Simulation summary

| compound | method | remark | result |
|---|---|---|---|
| AlAs0.0625P0.9375/In0.125Ga0.875P heterojunction, pseudomorphic on In0.125Ga0.875P(001) | HSE06+SOC | - | ΔEc (In0.125Ga0.875P relative to AlAs0.0625P0.9375) 0.573 eV; ΔEv (AlAs0.0625P0.9375 relative to In0.125Ga0.875P) -0.558 eV; calculated Eg(AlAs0.0625P0.9375) 2.183 eV; calculated Eg(In0.125Ga0.875P) 2.197 eV |
| Si0.0625Ge0.9375/Si heterojunction, pseudomorphic on Si(110) | HSE06+SOC | - | ΔEc (Si relative to Si0.0625Ge0.9375) -0.139 eV; ΔEv (Si0.0625Ge0.9375 relative to Si) 1.005 eV; calculated Eg(Si0.0625Ge0.9375) 0.257 eV; calculated Eg(Si) 1.123 eV |
| In0.75Al0.25As/InAs0.4375P0.5625 heterojunction, pseudomorphic on AlAs0.4375Sb0.5625(110) | HSE06+SOC | - | ΔEc (InAs0.4375P0.5625 relative to In0.75Al0.25As) -0.082 eV; ΔEv (In0.75Al0.25As relative to InAs0.4375P0.5625) 0.103 eV; calculated Eg(In0.75Al0.25As) 0.871 eV; calculated Eg(InAs0.4375P0.5625) 0.893 eV |
| In0.6875Al0.3125P/In0.75Ga0.25P heterojunction, pseudomorphic on InP(001) | HSE06+SOC | - | ΔEc (In0.75Ga0.25P relative to In0.6875Al0.3125P) -0.374 eV; ΔEv (In0.6875Al0.3125P relative to In0.75Ga0.25P) -0.124 eV; calculated Eg(In0.6875Al0.3125P) 1.835 eV; calculated Eg(In0.75Ga0.25P) 1.337 eV |
| Al0.125Ga0.875N/In0.1875Al0.1875Ga0.625N on ZnO(0001) | HSE06+SOC | - | ΔEc (In0.1875Al0.1875Ga0.625N relative to Al0.125Ga0.875N) -0.353 eV; calculated Eg(Al0.125Ga0.875N) 3.247 eV; calculated Eg(In0.1875Al0.1875Ga0.625N) 2.846 eV |
| In0.9375Ga0.0625As0.5P0.5/In0.9375Al0.0625As0.1875P0.8125 heterojunction, pseudomorphic on InP(001) | HSE06+SOC | - | ΔEc (In0.9375Al0.0625As0.1875P0.8125 relative to In0.9375Ga0.0625As0.5P0.5) 0.225 eV; ΔEv (In0.9375Ga0.0625As0.5P0.5 relative to In0.9375Al0.0625As0.1875P0.8125) 0.226 eV; calculated Eg(In0.9375Ga0.0625As0.5P0.5) 0.854 eV; calculated Eg(In0.9375Al0.0625As0.1875P0.8125) 1.306 eV |
| K0.5Na0.5Ta0.5Sb0.5O3/LaAlO3 heterojunction, pseudomorphic on LSAT(001) | a dielectric-dependent hybrid+SOC | this method failed a lab check: barrier for electrons | ΔEc (LaAlO3 relative to K0.5Na0.5Ta0.5Sb0.5O3) 0.634 eV |
| Ba0.5Ca0.5HfO3/Sr0.5Ca0.5ZrO3 heterojunction, pseudomorphic on Ba0.5Ca0.5HfO3(001) | a dielectric-dependent hybrid+SOC | this method failed a lab check: barrier for electrons | ΔEc (Sr0.5Ca0.5ZrO3 relative to Ba0.5Ca0.5HfO3) -0.054 eV |